Computed values

Task: estimate the DFT (r2SCAN) result for YbBi2O4Cl (space group P4/mmm).
Answer: mean on site force constant (Yb) 193 N/m, mean on site force constant (Bi) 222 N/m, mean on site force constant (O) 162 N/m and mean on site force constant (Cl) 32 N/m

Task: estimate the r2SCAN with HSE06 band edges result for C_As in Ti2RhIrAs2 (space group Pm) (crystallographic site 1b, atomic coordinates (0.12, 0.5, 0.88)) (remark: further charges may be stable).
Answer: transition level above valence band (+1/-1) 0.34 eV and transition level below conduction band (+1/-1) 1.38 eV

Task: estimate the DFT (r2SCAN) result for LaCuSn (space group P63/mmc).
Answer: electron phonon coupling lambda 0.11, three lowest branches share of lambda 18 %, superconducting temperature 0.00 K, superconducting temperature anisotropic 0.00 K, Sommerfeld coefficient with phonon enhancement 1.2 mJ/(K² mol of formula units) and states of both spins at Fermi level 0.16 per eV per atom

Task: estimate the DFT (r2SCAN) result for Ca2HfO4 (space group Pbam).
Answer: electron density of states mass 0.76 m_e, effective density of conduction states at 300 K 1.6e+19 per cm³, distance to the next conduction band 0.32 eV, hole mass 2.7 m_e, hole density of states mass 3.4 m_e and effective density of valence states at 300 K 1.6e+20 per cm³